DFT results

Q: What does r2SCAN+rVV10 give for amorphous Sb16Te70Se14 (remark: a learned potential made the glass)?
A: The density is 5.678 g/cm³, the Young's modulus is 19.769 GPa, the mean coordination is 2.447, the mean bond length is 2.815 Å and the formation energy is 0.046 eV/atom.

Task: estimate the r2SCAN+rVV10 result for Sc₄Sb₃Te [Cmmm].
Answer: ratio of the second-greatest to the greatest of the three principal plasma energies 0.99, share of sunlight that a flat surface absorbs 59 %, transmittance of daylight through a film 10 nm thick 32 %, plasmonic quality −ε1/ε2 at 633 nm 0.00, reflectance at 633 nm 39 % and contrast of the reflectance between polarisations at 633 nm 2 points

Q: What does r2SCAN+U give for CuV₂O₁₀P₂ [P2₁/c]?
A: The hole mass (at 18° from [10−1]) is 6.5 m_e and the hole mass (along b) is 11 m_e.

Q: What does revPBE give for rutile-type osmium dioxide?
A: The magnetic moment is 0.00 μB per atom.

Task: estimate the r2SCAN result for Bi₈Sn₂AuCo₉Zr₆Hf₄ [P4̄] (temperature: 300).
Answer: lattice thermal conductivity in its best direction at 300 K by the Boltzmann equation in r2SCAN 8.51 W/(m K), mean lattice thermal conductivity with one isotope of each element at 300 K by the Boltzmann equation in r2SCAN 7.13 W/(m K), share of the heat-carrying phonons' scattering that is by four-phonon collisions at 300 K by the Boltzmann equation in r2SCAN 2.5 %, free path beyond which half of the heat is carried at 300 K by the Boltzmann equation in r2SCAN 70.8 nm, lattice thermal conductivity along a at 300 K by the Boltzmann equation in r2SCAN 6.32 W/(m K) and lattice thermal conductivity along b at 300 K by the Boltzmann equation in r2SCAN 6.32 W/(m K)

Q: What does r2SCAN give for Cu₂C₅NH₄SBr [Pc]?
A: The shear modulus is 10.7 GPa, the Young's modulus is 28.3 GPa, the Poisson ratio is 0.32, the density is 2.90 g/cm³, the hydrostatic bulk modulus is 22.2 GPa and the universal anisotropy index is 3.6.

Task: estimate the HSE06 result for Na3CrNp2N6 [C2/m].
Answer: calculated band gap 1.53 eV

Q: What does r2SCAN give for Zr₄N₂SbS [P6̄m2]?
A: The density is 6.998 g/cm³, the mean distance to the nearest neighbour is 2.429 Å, the lattice constant a is 3.447 Å, the lattice constant c is 12.61 Å and the mean distance from the N site to its 6 nearest neighbours is 2.299 Å.

Q: What does PET-OMat-S (machine-learned potential) give for PbAlMn₂ [I4mm] (remark: without LO-TO splitting)?
A: The highest zone-center phonon is 319 cm⁻¹.

Task: estimate the r2SCAN with HSE06 band edges result for P on S's site in marcasite FeS2 [Pnnm] (in the growth that favours it most) (remark: further charges may be stable).
Answer: formation energy with Fermi level in mid gap 0.27 eV

Task: estimate the r2SCAN+rVV10 result for the Sn(101)/monolayer SnS contact.
Answer: unrelaxed work of separation 0.475 J/m², spacing 3.075 Å, work function of the contact 4.198 eV and change of vacuum level on adding the sheet -0.173 eV

Q: What does OFR2 give for MoRbSeO₆ [P312] (uniaxial strain ε = +3% along [112̄0])?
A: The calculated band gap is 0.00 eV.

Q: What does r2SCAN+rVV10 give for SnMo₄STe₉ [Cm]?
A: The mean distance from the Sn site to its first shell of neighbours is 2.554 Å.

Q: What does r2SCAN+U give for MnCuP₂O₇ [C2]?
A: The electron effective mass is 5.80 electron masses.

Task: estimate the PBEsol+DMFT result for VZr₂C₃ [Immm].
Answer: largest lasting moment of a d shell in the paramagnet 0.147 μB, largest instantaneous moment of a d shell 1.744 μB and mass enhancement of the quasiparticles 1.127

Q: What does HSE06 give for Al2Se3 [Cc]?
A: The calculated band gap is 2.91 eV.
As measured, Al2Se3 (Cc) has a band gap of 3.1 eV (α, monoclinic).

Task: estimate the r2SCAN result for Pd12InSn3 [P4/mmm].
Answer: volume 16.0 Å³ per atom

Task: estimate the r2SCAN+SOC result for VNiAs [Pnma] (+1% uniaxial strain along [100]).
Answer: density of states within about 0.4 eV of the Fermi level 0.633 states/eV per atom

Q: What does r2SCAN+SOC give for C₆H₅N₃O₃ [P2₁/c]?
A: The valence spin splitting is 0.00 meV, the valence spin splitting coefficient α is 0.00 eV Å, the conduction spin splitting is 0.00 meV and the conduction spin splitting coefficient α is 0.00 eV Å.

Q: What does r2SCAN shifted to the HSE06 gap give for NpFr₂F₆ [P3̄m1]?
A: The refractive index at 589 nm (across c) is 1.56 and the refractive index at 589 nm (along c) is 1.54.

Q: What does HISS give for AgHfPO5 [C2/c]?
A: The calculated smallest direct gap is 5.538 eV, the shear modulus (Hill average) is 46.21 GPa, the Young's modulus (Hill average) is 121.5 GPa, the Poisson's ratio (Hill average) is 0.314, the longitudinal speed of sound in a polycrystal is 5.213 km/s and the transverse speed of sound in a polycrystal is 2.714 km/s.

Task: estimate the r2SCAN result for ScU₂B₆C₃ [P6/mmm].
Answer: volume 10.6 Å³ per atom

Task: estimate the r2SCAN+rVV10 result for amorphous S₃₀Sb₁₆Se₄₉Te₅.
Answer: density 4.118 g/cm³, Young's modulus 14.539 GPa and mean bond length 2.436 Å

Task: estimate the r2SCAN+SOC result for holes in Ba3Si2As4 [C2/c] (remark: The undoped crystal's own electrons and holes change the coefficient by 10 μV/K or more up to 10¹⁹ per cm³ at 900 K, and the second set's often at heavier doping and lower temperature too. Those values hang on the gap, and on giving electrons and holes the same relaxation time. r2SCAN usually makes a gap too narrow. HSE06 gives these bands a gap of 1.32 eV).
Answer: Seebeck coefficient at 300 K (doping 1e+18 per cm³) 651 μV/K, Seebeck coefficient at 300 K (doping 1e+19 per cm³) 453 μV/K, Seebeck coefficient at 300 K (doping 1e+20 per cm³) 259 μV/K and Seebeck coefficient at 300 K (doping 1e+21 per cm³) 84 μV/K

Q: What does r2SCAN give for Al₃FeHf₂ [Pmna]?
A: The magnetisation μ0M in r2SCAN is 0.00 T.

Task: estimate the r2SCAN result for MnZnB [Cmcm].
Answer: field gradient Vzz (Mn) -2.91 ×10²¹ V/m², field gradient's asymmetry (Mn) 0.18, quadrupole coupling size (Mn) 23.2 MHz, highest NQR line (Mn) 6.91 MHz, field gradient Vzz (Zn) -3.22 ×10²¹ V/m² and field gradient's asymmetry (Zn) 0.06

Task: estimate the PBEsol result for TiSi₃C₄ [Amm2] (biaxially strained by +2% in the (001) plane).
Answer: volume 11.2 Å³ per atom

Task: estimate the B3LYP result for RbCuZrS3 [Cmcm].
Answer: formation energy -1.48 eV per atom

Q: What does r2SCAN+SOC give for Tl3In3SnBr8 [R-3m]?
A: The valence spin splitting is 0.00 meV, the valence spin splitting coefficient α is 0.00 eV Å, the conduction spin splitting is 0.00 meV and the conduction spin splitting coefficient α is 0.00 eV Å.

Task: estimate the r2SCAN result for MoTaTi₄ [C2/m].
Answer: electrons per atom (filled shells, Ti 3d) 2.9, band centre from the Fermi level (filled shells, Ti 3d) -1.28 eV, electrons per atom (filled shells, Ta 5d) 4.1, band centre from the Fermi level (filled shells, Ta 5d) -1.63 eV, electrons per atom (filled shells, Mo 4d) 5.6 and band centre from the Fermi level (filled shells, Mo 4d) -1.70 eV

Q: What does r2SCAN with HSE06 band edges give for Va_O in V₂MgAg₂BaO₈ [P3̄] (6g site (0.09, 0.33, 0.68), chemical potentials set by the decomposition products)?
A: The formation energy with Fermi level at valence band top (charge +2) is -1.15 eV, the formation energy with Fermi level at valence band top (charge +1) is 1.23 eV, the formation energy with Fermi level at valence band top (charge 0) is 3.66 eV and the formation energy with Fermi level at valence band top (charge -1) is 7.17 eV.

Task: estimate the PBEsol result for Sn₂GaFe₅ [P4/mmm].
Answer: formation energy 0.10 eV per atom